Computed values

At the DFT-r2SCAN level, intermetallic Nb<sub>6</sub>FeRu<sub>5</sub> (space group #12) shows a 4d orbital population per Nb atom (occupied states) of 4.1, an occupied Nb 4d band center relative to the Fermi level of -3.19 eV, a 3d orbital population per Fe atom (occupied states) of 6.8, an occupied Fe 3d band center relative to the Fermi level of -2.57 eV, a 4d orbital population per Ru atom (occupied states) of 7.2 and an occupied Ru 4d band center relative to the Fermi level of -3.40 eV. At the DFT-r2SCAN level, Gd2YMg3AgAu2 (space group Amm2) shows a 5d orbital population per Gd atom (occupied states) of 2.4, an occupied Gd 5d band center relative to the Fermi level of -1.98 eV, a 4f orbital population per Gd atom (occupied states) of 7.0, an occupied Gd 4f band center relative to the Fermi level of -5.73 eV, a 4d orbital population per Y atom (occupied states) of 2.3 and an occupied Y 4d band center relative to the Fermi level of -1.96 eV. At the r2SCAN+rVV10 level, C8H16LiNO (space group P-1) shows a 2p orbital population per C atom (occupied states) of 2.9, an occupied C 2p band centre relative to the VBM of -6.31 eV, a 2p orbital population per O atom (occupied states) of 4.2, an occupied O 2p band centre relative to the VBM of -6.14 eV, a 2p orbital population per N atom (occupied states) of 3.2 and an occupied N 2p band centre relative to the VBM of -5.41 eV. At the DFT-r2SCAN level, titanium nickel antimonide (Ti<sub>5</sub>NiSb<sub>3</sub>) (space group #193) shows a 3d orbital population per Ti atom (occupied states) of 3.1, an occupied Ti 3d band center relative to the Fermi level of -1.71 eV, a 3d orbital population per Ni atom (occupied states) of 8.8, an occupied Ni 3d band center relative to the Fermi level of -2.19 eV, a 5s orbital population per Sb atom (occupied states) of 1.5 and an occupied Sb 5s band center relative to the Fermi level of -10.48 eV. According to DFT-r2SCAN, intermetallic PdPtAgAl (space group #99) has a 3p orbital population per Al atom (occupied states) of 2.2 and an occupied Al 3p band center relative to the Fermi level of -4.78 eV. At the DFT-r2SCAN level, Y2Ni4ZnAs3 (space group P-4m2) shows a 4d orbital population per Y atom (occupied states) of 2.3, an occupied Y 4d band center relative to the Fermi level of -2.93 eV, a 3d orbital population per Ni atom (occupied states) of 8.9, an occupied Ni 3d band center relative to the Fermi level of -2.06 eV, a 3d orbital population per Zn atom (occupied states) of 9.9 and an occupied Zn 3d band center relative to the Fermi level of -7.61 eV. At the DFT-r2SCAN level, Y2AgGe3 (space group Fmmm) shows a 4p orbital population per Ge atom (occupied states) of 3.0 and an occupied Ge 4p band center relative to the Fermi level of -3.74 eV. At the r2SCAN+rVV10 level, nickel platinum selenide (NiPtSe<sub>4</sub>) (space group #10) shows a 3d orbital population per Ni atom (occupied states) of 8.6, an occupied Ni 3d band center relative to the Fermi level of -2.83 eV, a 5d orbital population per Pt atom (occupied states) of 8.4, an occupied Pt 5d band center relative to the Fermi level of -4.41 eV, a 4p orbital population per Se atom (occupied states) of 4.3 and an occupied Se 4p band center relative to the Fermi level of -3.84 eV.